DFT results

Calculations on Cu3BiO4 (Pmmn, #59) with r²SCAN+rVV10 yield a total spin moment of 0.00 μB/formula unit.

Calculations on Zr2PCl2 (P63/mmc, #194) with r²SCAN+rVV10 yield a total spin moment of 0.66 μB/formula unit.

With r2SCAN, we obtain for Ca2Ba8Li6NF23 (I4/mmm, #139) a total spin moment of 0.00 μB/formula unit.

With r2SCAN, we obtain for ScNi6In6 (P6/mmm) (remark: the magnetic order is undecided) a total spin moment of 0.81 μB/formula unit.

With BEEF-vdW, we obtain for IrCoNb2Zr2Si4 (C222, #21) (remark: another spin order may be lower) a total spin moment of 1.35 μB/formula unit.

Calculations on Y10Os2Br15 (P-1) with r²SCAN+rVV10 yield a total spin moment of 0.98 μB/formula unit.

Calculations on GaPr2 (Pnma, #62) with r2SCAN (remark: 4f moments left out) yield a total spin moment of 0.00 μB/formula unit.

With PBEsol, we obtain for YSi3 (I4/mmm, #139) a total spin moment of 0.00 μB/formula unit.

With r²SCAN+rVV10, we obtain for Pb2Rh2Nb3 (I4/mmm, #139) a total spin moment of 0.00 μB/formula unit.

Calculations on Zn2TiLi (Fm-3m, #225) with r2SCAN (remark: the magnetic order is undecided) yield a total spin moment of 0.00 μB/formula unit.

Calculations on ZrNa2O3 (C2/m, #12) with r²SCAN+rVV10 yield a total spin moment of 0.00 μB/formula unit.

Calculations on AuLiNi6Pt4 (I4/mmm, #139) with TM (remark: another spin order may be lower) yield a total spin moment of 4.63 μB/formula unit.

Calculations on CuYGe (P63/mmc, #194) with r²SCAN+rVV10 yield a total spin moment of 0.00 μB/formula unit.

Calculations on Cr2ZnSe4 (Fd-3m, #227) with optB88-vdW yield a total spin moment of 6.00 μB/formula unit.

With r2SCAN, we obtain for SnGe2Si (I-42d, #122) a total spin moment of 0.00 μB/formula unit.

With HSE06, we obtain for Mg3CuO4 (Pm-3m, #221) a total spin moment of 0.00 μB/formula unit.

Calculations on LaTi3TaN5 (Pmmn) with PBEsol yield a total spin moment of 0.00 μB/formula unit.

Calculations on PtYAs (F-43m, #216) with r2SCAN yield a total spin moment of 0.00 μB/formula unit.

Calculations on In4Mg4La3 (Immm, #71) with r2SCAN yield a total spin moment of 0.00 μB/formula unit.

With r2SCAN, we obtain for Li3V6O16 (Pm) a total spin moment of 1.0 μB/formula unit.

Calculations on CaNb3O6 (Immm) with r2SCAN yield a total spin moment of 0.00 μB/formula unit.

With r2SCAN, we obtain for ScCr(BO3)2 (R-3) a total spin moment of 3.0 μB/formula unit.

Calculations on Co2NiIrAl4 (Pmm2) with optB88-vdW (remark: another spin order may be lower) yield a total spin moment of 0.70 μB/formula unit.

With PBEsol+SOC, we obtain for Mn3Ge (P63/mmc, #194) a total spin moment of 4.41 μB/formula unit.